DFT results

compound  space group  functional  result
Tc2O3Br4  C2/m  DFT (r2SCAN)  mean Tc spin moment together with the spin it induces in its surroundings 1.34 Bohr magnetons
Fr3FeH6  Fm-3m  DFT (r2SCAN)  mean Fe spin moment together with the spin it induces in its surroundings 1 Bohr magnetons
ZnCrSnF6  Cc  r2SCAN+U  mean Cr spin moment together with the spin it induces in its surroundings 4 Bohr magnetons
RbEu2Cl6  P-31m  r2SCAN+U  mean Eu spin moment together with the spin it induces in its surroundings 6.48 Bohr magnetons
YNiNpO6  P-31c  r2SCAN+U  mean Ni spin moment together with the spin it induces in its surroundings 2 Bohr magnetons
TbFe₂Ge₂ (terbium iron germanide)  I4/mmm, #139  DFT (r2SCAN)  mean Fe spin moment together with the spin it induces in its surroundings 2.64 Bohr magnetons
FeVO₄·H₂O  P1̄, #2  r2SCAN+U  mean Fe spin moment together with the spin it induces in its surroundings 5 Bohr magnetons
Ba₂CuPtO₆ (barium copper platinum oxide)  P3̄m1, #164  DFT (r2SCAN)  mean Cu spin moment together with the spin it induces in its surroundings 1.17 Bohr magnetons
RbKFeO3  P-1  DFT (r2SCAN)  mean Fe spin moment together with the spin it induces in its surroundings 3.87 Bohr magnetons
KNaCoO₃ (potassium sodium cobalt oxide)  C2/c, #15  r2SCAN+U  mean Co spin moment together with the spin it induces in its surroundings 3 Bohr magnetons
K2RhBr2Cl4  I4/mmm  DFT (r2SCAN)  mean Rh spin moment together with the spin it induces in its surroundings 1 Bohr magnetons
LaCrMoO₆ (lanthanum chromium molybdenum oxide)  P3̄1c, #163  r2SCAN+U  mean Cr spin moment together with the spin it induces in its surroundings 3 Bohr magnetons